Simulation summary

Q: What does r²SCAN+U+rVV10 give for Mg₃FeO₄ (0 2 3) (space group C2/m)?
A: The surface energy σ is 1.23 J/m².

Task: estimate the r²SCAN result for monoclinic Na₃ScF₆ (0 0 1) (top layer NaF, then F).
Answer: surface energy σ 0.50 J/m²

Task: estimate the HSE result for Sc₄Pd₂CuIn (10-10) (space group R-3m) (5.4 Å film) (remark: doubtful: it includes the strain energy of another functional's geometry).
Answer: surface energy σ 1.38 J/m²

Q: What does r²SCAN give for Li₃SrN₃ (0 0 1) (space group P1) (remark: may be polar)?
A: The surface energy σ is 0.66 J/m².

Task: estimate the HSE result for FeSi-type PdGa (0 0 1) (14.6 Å film) (remark: doubtful: it includes the strain energy of another functional's geometry).
Answer: surface energy σ 1.16 J/m²

Task: estimate the r²SCAN result for the (110) surface of Hf7ZrO16 (space group P-42m).
Answer: surface energy σ 1.15 J/m²

Q: What does r²SCAN give for the (102) surface of Ag2AlBSe4 (space group I-4)?
A: The surface energy σ is 0.37 J/m².

Q: What does r²SCAN give for GdAuIn (10-10) (space group P-62m) (top layer Gd, then Au)?
A: The surface energy σ is 1.29 J/m².

Q: What does r²SCAN give for SrCaTl (2 1 0) (space group Pnma)?
A: The surface energy σ is 0.55 J/m².

Q: What does r²SCAN give for the (1-13) surface of La4Cu6MnS10 (space group P-1) (ending in 2 S over La)?
A: The surface energy σ is 0.72 J/m².

Task: estimate the r²SCAN result for the (110) surface of NbW3Mo2 (space group Imma).
Answer: surface energy σ 3.52 J/m²

Q: What does r²SCAN+rVV10 give for Cs₂(NO₃)Br (1 1 1) (space group Pnma)?
A: The surface energy σ is 0.22 J/m².

Task: estimate the r²SCAN+rVV10 result for K₂MoOCl₅ (1 0 0) (space group Pnma) (top layer half a plane of Cl, then Cl).
Answer: surface energy σ 0.25 J/m²

Q: What does r²SCAN give for SiO₂ (1 1 -2) (space group C2/c) (top layer O, then O)?
A: The surface energy σ is 1.41 J/m².
As measured, SiO2 (amorphous) has a mean surface energy of 0.259 J/m² (296 K, surface enthalpy, dried precipitated silica gel, heat of solution calorimetry).

Q: What does GGA-PBEsol give for BaHfZrOs₃PdAl₂ (0 0 1) (space group Pmmn)?
A: The surface energy σ is 0.20 J/m².

Task: estimate the r²SCAN+rVV10 result for Cs₂RbAu₃As₂ (0001) (space group R-3m).
Answer: surface energy σ 0.27 J/m²